## Ag2PbO2 (silver plumbite) (C2/c), holes
r2SCAN with spin–orbit coupling results
Seebeck coefficient α for a doping density of 1e+18/cm³ at 900 K: 752 μV/K
Seebeck coefficient α for a doping density of 1e+19/cm³ at 900 K: 555 μV/K
Seebeck coefficient α for a doping density of 1e+20/cm³ at 900 K: 358 μV/K
Seebeck coefficient α for a doping density of 1e+21/cm³ at 900 K: 167 μV/K